First-principles data

When FeO8PtSr4 (Cmmm) is calculated with r²SCAN+U, the vibrational Helmholtz free energy at 50 K is 50 meV atom⁻¹, the vibrational Helmholtz free energy at 100 K is 48 meV atom⁻¹, the vibrational Helmholtz free energy at 200 K is 35 meV atom⁻¹, the vibrational Helmholtz free energy at 298 K is 13 meV atom⁻¹, the vibrational Helmholtz free energy at 600 K is -92 meV atom⁻¹ and the vibrational Helmholtz free energy at 1000 K is -289 meV atom⁻¹.